We ran LDA on In4P3Sb (Amm2) (+1.5% biaxial strain in the (100) plane, other dimensions held) and found that its strain-induced change in total energy is 5.490 meV atom⁻¹ and its average in-plane stress (tensile positive) is 2.094 GPa.

We ran PBEsol on Cu2InAlS4 (I-42m, #121) (-1.5% uniaxial strain along [001]) and found that its strain-induced change in total energy is 0.736 meV atom⁻¹ and its uniaxial stress (tension positive) is -0.803 GPa.

We ran PBEsol on Mg2PbCl6 (P-31m, #162) (-1.5% biaxial strain in the (0001) plane) and found that its strain-induced change in total energy is 2.242 meV atom⁻¹ and its average in-plane stress (tensile positive) is -0.920 GPa.

When Ba3MoO6 (C2/m) (+1.5% biaxial strain in the (001) plane) is calculated with SevenNet-l3i5 (machine-learned potential), the strain-induced change in total energy is 2.428 meV atom⁻¹ and the average in-plane stress (tensile positive) is 1.450 GPa.

We ran LDA on CdHg2ZnS4 (Cm) (-0.5% uniaxial strain along [100]) and found that its strain-induced change in total energy is 0.131 meV atom⁻¹ and its uniaxial stress (tension positive) is -0.355 GPa.

We ran PBEsol on stannite copper zinc germanium selenide (I-42m, #121) (+2% biaxial strain in the (001) plane, other dimensions held) and found that its strain-induced change in total energy is 7.646 meV atom⁻¹ and its average in-plane stress (tensile positive) is 2.738 GPa.

When PbSn5Se6 (C2/m, #12) (+2.4% shear strain between [001] and [010]) is calculated with HSE06, the strain-induced change in total energy is 1.655 meV atom⁻¹ and the σ_shear is 0.804 GPa.

When layered lithium niobite (-2% biaxial strain in the (10-10) plane) is calculated with SOGGA, the strain-induced change in total energy is 9.842 meV atom⁻¹ and the average in-plane stress (tensile positive) is -8.211 GPa.